Computed values

Crystal, Space group, Functional, Remark, r2SCAN adsorption energy of H relative to that of OH [eV]
Ti2ZnN, Cmcm, r2SCAN, +1.16 eV on another face, 0.80